Simulation summary

r2SCAN gives Mn6SiGe2 (P-62m) (remark: another spin order may be lower) a total magnetic moment of 18.44 μB/formula unit.
r2SCAN gives Ti2CoAl (I4/mmm) a net moment of 0.40 μB/formula unit.
HSEsol predicts that Nb$_{2}$MoVO$_{8}$ (#35) (remark: not the ground state) has a net magnetic moment of 3.0 μB per formula unit.
PBEsol+SOC predicts that CrAl$_{4}$ (#87) has a total magnetic moment per formula unit of 0.45 μB.
PBE+U gives PbFeBO$_{4}$ (#62) a net magnetic moment per f.u. of 0.00 μ_B.
r2SCAN+U gives ZnVO$_{3}$ (#15) a magnetic moment of 1.0 μB per formula unit.
r2SCAN gives Hf3AlC2 (P-3m1) a magnetic moment of 0.00 μB per formula unit.
r2SCAN+U gives AgUF6 (R-3) (remark: the magnetic order is undecided) a net magnetic moment of 1.00 μB per formula unit.
r2SCAN+U gives Cs2MnO4 (Pnma) (remark: the magnetic order is undecided) a net moment per formula unit of 1.00 μB.
r2SCAN+rVV10 predicts that Y3Pt2 (R-3) (remark: the magnetic order is undecided) has a total spin moment per formula unit of 0.26 μB.
HSE06 predicts that MnBeGeSiAs4 (I-4) (remark: another spin order may be lower) has a net magnetic moment per f.u. of 5.00 μ_B.
r2SCAN gives Ti4NbN5 (C2/m) a magnetic moment of 0.00 μB/formula unit.